Simulation summary

In2S3 (R-3c), Cl on S's site, in the growth that favours it most; r2SCAN with HSE06 band edges (remark: further charges may be stable); formation energy with Fermi level at valence band top (charge +1) -1.37 eV; formation energy with Fermi level at valence band top (charge 0) 0.02 eV
CuAu-ordered CuInS₂, In self-interstitial, under the most favorable growth conditions for the defect; r2SCAN with HSE06 band edges (remark: further charges may be stable); formation energy with Fermi level at valence band top (charge +1) 2.01 eV; formation energy with Fermi level at valence band top (charge 0) 3.13 eV